Calculated properties

Crystal; Space group; Theory; Remark; Result
Ag1 Ba1 O2; P4/mmm; r²SCAN+rVV10; -; "volume of the unit cell 65.88 Å³; number of atoms in the cell 4"
Co1 Mg1 Zr1; Cmcm; r²SCAN; -; "cell volume 220.6 Å³; number of atoms in the cell 12"
Ba7 O24 Ta8; Pm-3m; r²SCAN; -; "cell volume 539.0 Å³; number of formula units Z 1"
Cd4 Mg1 S3 Te2; R3m; GGA-PBEsol; -; volume of the conventional unit cell (hexagonal axes, 30 atoms) 843.1 Å³
Ba2 C6 Th1; P2_1/c; r²SCAN+rVV10; -; "cell volume V 711.7 Å³; number of atoms in the cell 36"
rock-salt CaTe; -; vdW-DF-cx; -; volume of the conventional unit cell (Z = 4) 253.9 Å³
In1 Ta8; I4/mmm; MACE-MPA-0 (machine-learned potential); -; volume of the unit cell (Z = 2) 334.7 Å³
HoAsO4; I41/a; r²SCAN+rVV10; -; conventional cell volume (Z = 4) 272.4 Å³
Br5 Cl1 Cs2 V2; Amm2; vdW-DF2; not the ground state; "volume of the conventional unit cell 673.7 Å³; number of formula units Z 2; volume per atom 33.69 Å³"
Ni1 Pd1 Pt2 Si4; Pm; LDA; -; unit cell volume (Z = 1) 111.0 Å³
Al1 As2 Ga3 N2; Pm; r²SCAN; -; "unit cell volume 129.9 Å³; number of formula units Z 1"
Ga1 In1 La3 Pt3 Sn1; Pm; GGA-PBEsol; -; "unit cell volume (9 atoms) 201.7 Å³; volume per atom 22.41 Å³"
cubic CsPbBr3; -; GGA-PBEsol; -; "unit cell volume 203.5 Å³; number of atoms in the cell 5; volume per atom 40.70 Å³"
Cs1 Cu1 I2; I-4m2; r²SCAN; -; "conventional cell volume 296.6 Å³; number of formula units Z 2"
Cu2 Zr1; Cmcm; r²SCAN; -; "volume of the conventional unit cell 185.8 Å³; number of formula units Z 4"
Hf3 N4 Zr1; P4/mmm; PET-OMAD-S (machine-learned potential); -; "unit cell volume 91.78 Å³; number of formula units Z 1; volume per atom 11.47 Å³"